Calculated properties

* cubic PtGeTe (P213, cubic), temperature: 600 K: r2SCAN meta-GGA lattice contribution to the thermal conductivity 7.1 W/(m·K), lattice thermal conductivity κ_pure of isotopically pure material 7.1 W/(m·K), κ_L at 100 nm grain size 4.3 W/(m·K), lattice contribution to the thermal diffusivity 3.6 mm²/s, isochoric heat capacity Cv 1.97 MJ/(m³ K), heat-capacity-weighted anharmonic phonon linewidth as a percentage of frequency 0.78
* α-SrBr2, temperature: 300 K: r²SCAN+rVV10 lattice contribution to the thermal conductivity 0.59 W/(m·K), lattice thermal conductivity κ_pure of isotopically pure material 0.59 W/(m·K), κ_L at 100 nm grain size 0.55 W/(m·K), lattice contribution to the thermal diffusivity 0.46 mm²/s, isochoric heat capacity Cv 1.28 MJ/(m³ K), heat-capacity-weighted anharmonic phonon linewidth as a percentage of frequency 5.2
* palmierite-type Ba3P2O8, temperature: 300 K: r2SCAN meta-GGA lattice contribution to the thermal conductivity 1.9 W/(m·K), lattice thermal conductivity κ_pure of isotopically pure material 1.9 W/(m·K), κ_L at 100 nm grain size 1.5 W/(m·K), lattice contribution to the thermal diffusivity 0.96 mm²/s, isochoric heat capacity Cv 2.01 MJ/(m³ K), heat-capacity-weighted anharmonic phonon linewidth as a percentage of frequency 2.8
* rhombohedral InFeF6 (R-3, rhombohedral), temperature: 300 K: r²SCAN+U lattice contribution to the thermal conductivity 5.2 W/(m·K), lattice thermal conductivity κ_pure of isotopically pure material 5.2 W/(m·K), κ_L at 100 nm grain size 4.0 W/(m·K), lattice contribution to the thermal diffusivity 2.0 mm²/s, isochoric heat capacity Cv 2.56 MJ/(m³ K), heat-capacity-weighted anharmonic phonon linewidth as a percentage of frequency 3.3